DFT results

At the r2SCAN+rVV10 shifted to the HSE06 gap level, Rb8As2Se (No. 71) shows a real part of the refractive index for E ∥ a at 589 nm of 2.76, a nb(589 nm) of 2.51 and an index of refraction for c-polarized light (589 nm) of 2.79.
According to r2SCAN+rVV10, Zr3VS8 (zirconium vanadium sulfide) (No. 166) has an enthalpy of formation of -1.5 eV/atom.
According to HSE06+SOC, conduction electrons in ottemannite tin sesquisulfide (No. 62) has a maximum power factor divided by relaxation time at 300 K of 23 ×10¹⁰ W/(m K² s), a maximum power factor divided by relaxation time at 600 K of 45 ×10¹⁰ W/(m K² s) and a maximum power factor divided by relaxation time at 900 K of 58 ×10¹⁰ W/(m K² s).
At the r2SCAN with HSE06 band edges level, a missing Sn atom (VSn) in SnZn2SiAs4 (No. 82) (remark: further charges may be stable) shows a zero-phonon transition energy for hole capture by the q = -3 defect of 0.80 eV, a Franck–Condon relaxation energy on hole trapping by the -3 charge state of 0.12 eV, a mean energy of the phonons coupled to hole capture by a centre of charge -3 of 23 meV, a lower bound on the Huang–Rhys factor S for hole capture in charge state -3 of 5.3, a classical nonradiative hole-trapping barrier (defect charge -3 before capture) of 0.94 eV and a peak emission energy Eem for hole capture at charge -3 (if radiative) of 0.68 eV.
According to r2SCAN+rVV10 with HSE06 band edges, LaOCl/MoS2 bilayer (remark: this method failed a lab check: barrier for holes) has an Ev(MoS2) - Ev(LaOCl) of 1.82 eV.
At the r2SCAN+rVV10 level, a-In0.2Ge0.21P0.12Se0.47 (remark: a learned potential made the glass) shows a vibrational specific heat (harmonic, T = 100 K) of 0.216 J/g·K, a vibrational specific heat (harmonic, T = 150 K) of 0.258 J/g·K, a vibrational specific heat (harmonic, T = 200 K) of 0.279 J/g·K, a vibrational specific heat (harmonic, T = 250 K) of 0.291 J/g·K, a vibrational specific heat (harmonic, T = 300 K) of 0.298 J/g·K and a vibrational specific heat (harmonic, T = 400 K) of 0.305 J/g·K.
At the r2SCAN level, Y2FeIn (P4/mmm) shows a volume scaling exponent of the magnetic moment of 0.66 and a bulk modulus of 64.0 GPa.
According to r2SCAN, GdThB8 (gadolinium thorium boride) (No. 65) has an absolute value of the spin moment μS at the Gd site (SOC included) of 6.95 μB.
According to r2SCAN+SOC, rutile-type calcium bromide has a SOC-induced valence-band spin splitting of 0.00 meV, a spin-splitting coefficient αVB of 0.00 eV Å, a conduction-band spin splitting Δc of 0.00 meV and a CB spin-splitting coefficient α of 0.00 eV Å.
According to r2SCAN, Sr2Pd4SnSb3 (P-4m2) has a principal component of the electric field gradient at the strontium site of 1.43 ×10²¹ V/m², an asymmetry parameter η of the Sr EFG tensor of 0.69, a magnitude of the Sr quadrupole coupling constant of 10.5 MHz, a highest Sr NQR frequency of 1.68 MHz, a principal component of the electric field gradient at the tin site of -16.9 ×10²¹ V/m² and an asymmetry parameter η of the Sn EFG tensor of 0.00.
At the r2SCAN+rVV10 with HSE06 band edges level, monolayer ZrS2 on NbS2 (remark: this method failed a lab check: a barrier's change between two contacts, against spectra) shows an n-type Schottky barrier of 1.13 eV and a p-type Schottky barrier of 0.855 eV.
According to r2SCAN, U2PtC2 (I4/mmm) has a mean Bader charge on uranium atoms of 1.89 e, a mean Bader charge on platinum atoms of -0.70 e and a mean Bader charge on carbon atoms of -1.54 e.